Q: What does r²SCAN+rVV10 give for CoSc(BO₃)₂ (space group P2₁/c, No. 14)?
A: The ρ_calc is 4.18 g/cc, the ΔE vs. competing phases is 68 meV per atom and the E_coh is 6.49 eV per atom.

Q: What does PW91 give for lanthanum hexaboride (space group Pm3̄m, No. 221) (under 2.5 GPa)?
A: The near-Fermi-level density of states (DOS, window half-width ≈ 0.2 eV) is 0.129 states/eV per atom.

Task: estimate the PET-OMAD, anharmonic (SCPH) (on a structure that the potential relaxed and DFT didn't) result for BaSn4Te5 (space group I4/m) (temperature: 300).
Answer: MLIP-based SCPH lowest static phonon frequency of the superlattice at 300 K 16 cm^-1, SCPH static frequency of the lowest cell-doubling phonon at 300 K with an MLIP 20 cm^-1, lowest static optical phonon frequency at Γ, if that mode is polar (SCPH, ML potential, 300 K) 20 cm^-1, lattice anharmonicity σ from SCPH calculations at 300 K with a machine-learned force field 0.37, vibrational free energy at 300 K from SCPH with a machine-learned potential -84.6 meV per atom and onset temperature of phonon stability (SCPH, ML potential) 100 K

Task: estimate the r²SCAN+U result for ordered Rb₀.₅K₀.₅FeF₃ (space group I422, No. 97).
Answer: ρ_calc 4.07 g/cc and ΔE vs. competing phases 1 meV per atom